{"formula": "LiPtAuGa", "sg": "F-43m", "xc": "PBE", "cell volume V [Å³]": 250.1, "number of atoms in the cell": 16}
{"formula": "AgAs₅Si₃", "sg": "P2₁/c", "xc": "r2SCAN+rVV10", "unit-cell volume [Å³]": 1624, "number of atoms in the cell": 72}
{"formula": "AgCuNiSn", "sg": "R-3m", "xc": "PET-OMat-S (machine-learned potential)", "volume of the conventional unit cell (hexagonal axes, Z = 6) [Å³]": 368.3, "volume per atom [Å³]": 15.34}
{"formula": "Sc3AlO6", "sg": "R-3", "xc": "TM", "cell volume (hexagonal axes, Z = 6) [Å³]": 666.9}
{"formula": "NNbO₂Sr", "sg": "Ima2", "xc": "HSE06", "unit-cell volume (20 atoms) [Å³]": 266.8, "volume per atom [Å³]": 13.34}
{"formula": "Cl₆K₂Pu", "sg": "C2/m", "xc": "r2SCAN+rVV10", "unit cell volume [Å³]": 526.0, "number of formula units Z": 2, "volume per atom [Å³]": 29.22}
{"formula": "LaMg₃Ni", "sg": "P2₁/m", "xc": "r²SCAN", "unit cell volume [Å³]": 226.9, "number of atoms in the cell": 10}
{"formula": "CaSnS2", "sg": "R-3m", "xc": "PBEsol", "volume of the conventional unit cell (hexagonal axes) [Å³]": 282.1, "number of atoms in the cell": 12, "volume per atom [Å³]": 23.51}
{"formula": "Ba₂GaNi₂", "sg": "R3̄m", "xc": "r2SCAN+rVV10", "unit cell volume (hexagonal axes, Z = 3) [Å³]": 419.8}
{"formula": "N₁₅Na₃Rb₂", "sg": "C2/m", "xc": "r²SCAN", "unit-cell volume [Å³]": 677.6, "number of formula units Z": 2}
{"formula": "HfB2O5", "sg": "P21/c", "xc": "r²SCAN", "cell volume V [Å³]": 271.7, "number of atoms in the cell": 32}
{"formula": "L12 Ni₃Ti", "xc": "EAM (force field)", "volume of the unit cell [Å³]": 48.80, "number of formula units Z": 1}
{"formula": "HgP₂", "sg": "Cm", "xc": "PBEsol", "remark": "doubtful: it relaxed to a cell whose proportions differ from the given one's by over 8%", "unit cell volume (6 atoms) [Å³]": 130.8, "volume per atom [Å³]": 21.81}
{"formula": "Cu₂GeZn₂", "sg": "P3̄m1", "xc": "PBEsol", "cell volume V (Z = 1) [Å³]": 71.30, "volume per atom [Å³]": 14.26}
{"formula": "Al4AsTe3", "sg": "I4/mmm", "xc": "SevenNet-0 (machine-learned potential)", "cell volume V [Å³]": 382.7, "number of atoms in the cell": 16, "volume per atom [Å³]": 23.92}
{"formula": "Al₄CoFe₃", "sg": "P4/mmm", "xc": "PBEsol", "unit cell volume [Å³]": 91.52, "number of atoms in the cell": 8, "volume per atom [Å³]": 11.44}